First-principles data

Q: What does r2SCAN+rVV10 give for trigonal AlGeTe3 [P-31m]?
A: The isochoric specific heat at 298 K is 0.246 J/(g K).

Task: estimate the r2SCAN meta-GGA result for monoclinic GdBi2AuO6 [P2/m].
Answer: isochoric specific heat at 298 K 0.239 J/(g K)

Task: estimate the r2SCAN+U result for CaMgNiF6 [P-31c].
Answer: isochoric specific heat at 298 K 0.793 J/(g K)

Task: estimate the r2SCAN+U result for YMn3(BO3)4 [R3].
Answer: isochoric specific heat at 298 K 0.644 J/(g K)

Q: What does r2SCAN meta-GGA give for tetragonal Rb3MnH5 [I4/mcm]?
A: The isochoric specific heat at 298 K is 0.504 J/(g K).

Q: What does r2SCAN+rVV10 give for hexagonal K6InTe4Cl [P63mc]?
A: The isochoric specific heat at 298 K is 0.327 J/(g K).

Q: What does r2SCAN+U give for orthorhombic MnCrSb2O8 [Cmmm]?
A: The isochoric specific heat at 298 K is 0.449 J/(g K).

Task: estimate the r2SCAN+rVV10 result for hexagonal Cs2KAs [P63/mmc].
Answer: isochoric specific heat at 298 K 0.260 J/(g K)

Q: What does r2SCAN meta-GGA give for monoclinic BaCrTeO6 [C2]?
A: The isochoric specific heat at 298 K is 0.403 J/(g K).

Q: What does r2SCAN meta-GGA give for CaLaMgAl2Si3O12(OH) [P21/m]?
A: The isochoric specific heat at 298 K is 0.640 J/(g K).

Task: estimate the r2SCAN meta-GGA result for tetragonal SrLa2Ta2N6 [I4/mmm].
Answer: isochoric specific heat at 298 K 0.273 J/(g K)

Q: What does r2SCAN meta-GGA give for CdGaON [Pca21]?
A: The isochoric specific heat at 298 K is 0.366 J/(g K).

Task: estimate the r2SCAN+rVV10 result for beta-HfNBr.
Answer: isochoric specific heat at 298 K 0.226 J/(g K)

Task: estimate the r2SCAN+rVV10 result for pharmacolite (CaHAsO4·2H2O).
Answer: isochoric specific heat at 298 K 0.845 J/(g K)

Q: What does r2SCAN meta-GGA give for monoclinic Li2Ti3O7 [P21/m]?
A: The isochoric specific heat at 298 K is 0.812 J/(g K).

Task: estimate the r2SCAN meta-GGA result for tetragonal SrSm2Al2O7 [I4/mmm].
Answer: isochoric specific heat at 298 K 0.409 J/(g K)

Task: estimate the r2SCAN+rVV10 result for monoclinic Hg3ZrSe2Cl6 [P21/c].
Answer: isochoric specific heat at 298 K 0.268 J/(g K)

Q: What does r2SCAN meta-GGA give for RbHo2Cu3S5 [Cmcm]?
A: The isochoric specific heat at 298 K is 0.335 J/(g K).

Q: What does r2SCAN meta-GGA give for monoclinic Bi2MgO4 [C2/m]?
A: The isochoric specific heat at 298 K is 0.285 J/(g K).

Q: What does r2SCAN meta-GGA give for orthorhombic SrCuO2?
A: The isochoric specific heat at 298 K is 0.458 J/(g K).

Q: What does r2SCAN+rVV10 give for stannite Ag2CdSnS4?
A: The isochoric specific heat at 298 K is 0.321 J/(g K).

Q: What does r2SCAN+rVV10 give for tetragonal Cu2BeGeTe4 [I-4]?
A: The isochoric specific heat at 298 K is 0.258 J/(g K).

Task: estimate the r2SCAN meta-GGA result for PbHo2S4 [Pnma].
Answer: isochoric specific heat at 298 K 0.246 J/(g K)

Q: What does r2SCAN+rVV10 give for monoclinic Zn2TeSe [Cm]?
A: The isochoric specific heat at 298 K is 0.283 J/(g K).

Q: What does r2SCAN+rVV10 give for AlPSe3S [P1]?
A: The isochoric specific heat at 298 K is 0.402 J/(g K).

Task: estimate the r2SCAN+rVV10 result for Ba3TiS5 [I4/mcm].
Answer: isochoric specific heat at 298 K 0.334 J/(g K)

Task: estimate the r2SCAN+U result for monoclinic BaCo2(PO4)2 [P21/c].
Answer: isochoric specific heat at 298 K 0.503 J/(g K)

Task: estimate the r2SCAN meta-GGA result for monoclinic ZnBeS2 [Cm].
Answer: isochoric specific heat at 298 K 0.591 J/(g K)

Q: What does r2SCAN meta-GGA give for zircon-type LuVO4 [I41/amd]?
A: The isochoric specific heat at 298 K is 0.382 J/(g K).

Task: estimate the r2SCAN meta-GGA result for RbEr2Cu3S5 [Cmcm].
Answer: isochoric specific heat at 298 K 0.333 J/(g K)

Task: estimate the r2SCAN meta-GGA result for monoclinic CuAu2F8 [P21/c].
Answer: isochoric specific heat at 298 K 0.376 J/(g K)

Q: What does r2SCAN+U give for Zn2VO(PO4)2 [I4cm]?
A: The isochoric specific heat at 298 K is 0.606 J/(g K).